Computed values

[r2SCAN meta-GGA] CdZnS2 (space group P-4m2): isochoric heat capacity (50 K) = 29.6 J/(mol K), isochoric heat capacity (100 K) = 56.0 J/(mol K), isochoric heat capacity (200 K) = 82.8 J/(mol K), isochoric heat capacity (298 K) = 91.6 J/(mol K), isochoric heat capacity (600 K) = 97.6 J/(mol K), isochoric heat capacity (1000 K) = 98.8 J/(mol K)